r2SCAN+rVV10 run on (0001) 6R-tantalum(IV) sulfide surface in R3m finished: surface energy σ = 0.21 J/m²
r2SCAN meta-GGA run on (110) Co2CuAl2 surface in I4/mmm, 6.0 Å thick film (remark: doubtful: it includes the strain energy of another functional's geometry) finished: surface energy σ = 1.69 J/m²
r2SCAN meta-GGA run on (221) cobalt arsenic sulfide surface in P213, non-spin-polarized (remark: may be polar) finished: surface energy σ = 1.54 J/m²
r2SCAN meta-GGA run on (10-1) MnGa7(BF4)8 surface in P1 finished: surface energy σ = 0.11 J/m²
r2SCAN meta-GGA run on (110) TaAu2Cu surface in P4mm, 4.1 Å thick film finished: surface energy σ = 1.61 J/m²
r2SCAN+rVV10 run on (010) double perovskite Y2CoMnO6 surface, 5.6 Å thick film (remark: doubtful: it includes the strain energy of another functional's geometry) finished: surface energy σ = 1.67 J/m²
r2SCAN meta-GGA run on Zr2NbZn in P4/mmm, (101) surface, ending in half a plane of Nb over Zr finished: surface energy σ = 1.93 J/m²
r2SCAN meta-GGA run on (111) cubic Laves phase NpOs2 surface, terminated by half a layer of Os over Np finished: surface energy σ = 2.15 J/m²